Computed values

Cu2GaAlO4 in P-6m2, hexagonal by DFT-PBE → unit-cell volume 173.5 Å³, number of atoms in the cell 16
ordered Cs0.25Rb0.75Au in R-3m, rhombohedral by DFT-PBEsol → unit cell volume (hexagonal axes, 24 atoms) 803.6 Å³
SnCd2Hg2Se5 in I-4m2 by DFT (LDA) → cell volume V (Z = 2) 586.3 Å³
BaCa3Te4O16 in P2 by DFT (r2SCAN) → cell volume V 353.3 Å³, number of formula units Z 1
AlSiP in R3m, rhombohedral by DFT (r2SCAN) → volume of the conventional unit cell (hexagonal axes) 368.3 Å³, number of formula units Z 6
C4H6N2Se3 in P2_1/c, monoclinic by r2SCAN+D3(BJ) → conventional cell volume 1599 Å³, number of formula units Z 8
LaYPd2Ga2 in P-3m1, trigonal by DFT (r2SCAN) → cell volume (Z = 1) 128.3 Å³
alumotantite (AlTaO4) by r2SCANh → cell volume (24 atoms) 238.6 Å³, volume per atom 9.940 Å³
CoCuAl2 in Fm-3m by WC → unit-cell volume (Z = 4) 192.4 Å³, volume per atom 12.03 Å³
Ba2Mn2PuN6 in R-3m, rhombohedral by DFT (r2SCAN) → unit-cell volume (hexagonal axes, Z = 3) 529.0 Å³
ScNbO4 in P-4m2, tetragonal by DFT-PBE → unit cell volume (Z = 1) 65.09 Å³
Hg2Zn3Se4Te in Imm2, orthorhombic by DFT-PBEsol → volume of the conventional unit cell 519.4 Å³, number of atoms in the cell 20
LiMgHgAs in F-43m, cubic by DFT (r2SCAN) → volume of the conventional unit cell 305.4 Å³, number of formula units Z 4, volume per atom 19.08 Å³
Hf3InN4 in Pm-3m, cubic by DFT-PBEsol → volume of the conventional unit cell 94.83 Å³, number of formula units Z 1
Li2ZrMoO4 in P-6m2 by DFT-PBE → unit cell volume 82.27 Å³, number of atoms in the cell 8, volume per atom 10.28 Å³
AgCrSeTe in R3m, rhombohedral by optB88-vdW → cell volume (hexagonal axes, 12 atoms) 331.9 Å³
BaSn5 in P6/mmm, hexagonal by BLYP → conventional cell volume 202.7 Å³, number of atoms in the cell 6
LiHg3 in P6_3/mmc, hexagonal by DFT (r2SCAN) → unit cell volume 171.8 Å³, number of atoms in the cell 8, volume per atom 21.48 Å³
Sr2RuCoSi2 in P-4m2 by HSE12s → cell volume V 145.2 Å³, number of atoms in the cell 6, volume per atom 24.19 Å³
ZrTi2CoSi4 in Pm, monoclinic by DFT-PBEsol → volume of the unit cell (Z = 1) 119.0 Å³
Rb3AuH in P2_1/m, monoclinic by r2SCAN+rVV10 → volume of the unit cell (Z = 2) 459.7 Å³
La2RuGe in Amm2, orthorhombic by DFT-PBEsol → cell volume 193.4 Å³, number of atoms in the cell 8
SnGe7 in I-42m by DFT-PBEsol → unit-cell volume (16 atoms) 387.4 Å³
NiCuAl2 in P-6m2, hexagonal by DFT-PBEsol → volume of the unit cell (Z = 1) 50.83 Å³, volume per atom 12.71 Å³